crystal  symmetry  case  method  remark  result  experiment
monoclinic Sc₆Ni₂N  P2₁/c  -  r2SCAN  -  E_f -0.69 eV/atom  -
monoclinic HgAuSe  C2/m  -  r²SCAN+rVV10 shifted to the HSE06 gap  -  calculated optical absorption onset relative to E_g 0.11 eV; direct optical absorption onset E_onset at 10 μm⁻¹ 2.13 eV; direct-transition absorption coefficient α(589 nm) 9.4 per μm; ideal solar cell efficiency for a 0.5 μm thick absorber with direct absorption only 22.4 %  -
zinc-blende Si₀.₅Ge₀.₅  -  boron replacing germanium complexed with a germanium-site vacancy, ordered alloy phase  r2SCAN  B_Ge–v_Ge(-1) can rearrange into a lower defect; v_Ge(0) can rearrange into a lower defect  binding energy of the complex (isolated defects minus complex) for B_Ge⁻¹ + V_Ge⁰ ⇌ (B_Ge–V_Ge)⁻¹ 0.03 eV  -
orthorhombic NbRuMo₄  Cmm2  -  r²SCAN+D3(BJ)-ATM+SOC  -  cell volume per atom 15.6 Å^3/atom  -
tetragonal zinc aluminum telluride (ZnAl₂Te₄)  P-42m  -  r²SCAN+rVV10 and r²SCAN  -  elastic constant C11 60.9 GPa; elastic constant C12 35.6 GPa; elastic constant C13 29.0 GPa; elastic constant C33 60.8 GPa; elastic constant C44 30.8 GPa; elastic constant C66 36.6 GPa  -
SnC2N2S2  P-1  -  r²SCAN+rVV10  -  lowest optical phonon frequency at Γ (imaginary shown as negative) 41.01 1/cm  -
rhombohedral NaBi₂OsO₆  R3  -  r2SCAN  -  energy above the convex hull 35 meV atom⁻¹; E_coh 4.41 eV/atom; density 8.79 g/cm³; energy of formation including the spin-orbit interaction -1.237 eV/atom  -
tetragonal UGeS  P4/nmm  -  PBEsol+SOC  -  calculated band gap 0.00 eV  -
monoclinic Rb₅TlCl₆  C2/m  -  r²SCAN+rVV10  -  m_e* (6° from [100]) 0.93 m0; effective mass of electrons along the crystallographic b axis 0.96 m0; electron mass 6° off the ab-plane normal 2.1 m0  -
tetragonal yttrium niobate  -  nitrogen replacing oxygen  HSE06  further charges may be stable  charge-state transition level (+3/+1) referenced to the VBM 1.85 eV; charge-state transition level (+3/+1) under the CBM 3.60 eV; charge-state transition level (+1/-1) referenced to the VBM 2.00 eV; charge-state transition level (+1/-1) under the CBM 3.46 eV  -
rhombohedral Sc₃Ni₈Cu  R3m  -  r2SCAN  -  real part of the dielectric function at 633 nm -11; ε_2 at 633 nm 21  -
monoclinic lead cobalt tungstate (Pb₂CoWO₆)  C2/m  -  r²SCAN+U  -  elastic constant C44 22.8 GPa; elastic constant C55 47.8 GPa; elastic constant C66 44.1 GPa; elastic constant C15 -16.6 GPa; elastic constant C25 5.9 GPa; elastic constant C35 3.3 GPa  -
tetragonal Co₂ZnGa  P4/mmm  -  r²SCAN + spin-orbit coupling  -  m_orb(Co) for M ∥ a 0.077 μB  -
rhombohedral Zn₂CrV₃O₈  R-3  temp. 300 K  r²SCAN+U  -  lattice thermal conductivity κ_L 24 W/(m K); phonon thermal conductivity of the isotopically pure crystal 25 W/(m K); lattice thermal conductivity at a grain size of 100 nm 11 W/(m K); phonon thermal diffusivity 8.3 mm²/s; volumetric heat capacity at constant volume 2.93 MJ/(m³ K); heat-capacity-weighted mean anharmonic linewidth relative to frequency (%) 0.87  -
α-antimony(III) telluride  -  temperature: 300  Boltzmann equation in the hybrid HSE06+D3  -  average κ_L at 300 K (HSE06, BTE) 2.05 W/(m K); lowest directional lattice thermal conductivity at 300 K from the Boltzmann transport equation with HSE06 1.34 W/(m K); κ_ph anisotropy ratio (max/min, 300 K, HSE06-BTE) 1.79; average phonon linewidth as a percentage of frequency at 300 K from a BTE calculation at the HSE06 level 2.53 %; κ_C/(κ_P + κ_C) at 300 K (phonon BTE, HSE06) 7.52 %  thermal conductivity 0.04 W/(cm K) (300 K)
triclinic C₁₅H₁₅N₅O₂  P-1  -  r²SCAN+rVV10  -  energy above the convex hull 344 meV atom⁻¹; E_coh 4.87 eV/atom; density 1.45 g/cm³  -
NiPd13Cu18  Fm-3m  -  r2SCAN  -  cell volume per atom 12.9 Å^3/atom  -
monoclinic Ca₂AgPuO₆  C2/m  -  r2SCAN  -  E_f -2.46 eV/atom  -
rhombohedral Be₃Nb  R-3m  vanadium replacing niobium (16-fold site), 1 out of 12  AM05  doubtful: it includes the strain energy of another functional's geometry  energy of substitution 0.10 eV  -
tetragonal CuAl₃As₂Se₂  P-4m2  -  PBEsol  doubtful  total (electronic + ionic) dielectric constant 11.1  -
tetragonal Hf₂TiSiO₈  I-4m2  -  PBEsol  -  Hill-averaged shear modulus G_H 79.83 GPa; Young's modulus (Voigt–Reuss–Hill average) 213.8 GPa; max. Γ phonon freq. (computed cell) 962.2 1/cm; energy of mixing ΔE_mix (reference states: HfSiO₄ and HfTiO₄, both in space group I41/amd) 9.638 meV atom⁻¹; Poisson's ratio ν_H in the Hill approximation 0.339; aggregate compressional wave velocity V_P 6.922 km s⁻¹  -
hexagonal YbMnGe  P-62m  -  r2SCAN  -  worst-axis resistivity scaling figure of merit ρ_0 × λ 185 ×10⁻¹⁶ Ω m²  -
Zn(10-10) (P6₃/mmc) grown on TeO₃(01-12) (R-3c)  -  -  r²SCAN+rVV10  this method failed a lab check: work of separation  W_sep 3.10 J/m2  -
monoclinic ordered Ag₂CdGeSe₀.₅S₀.₅Te₃  Pm  -  PET-OMat-S (machine-learned potential)  -  cell volume per atom 31.2 Å^3/atom  -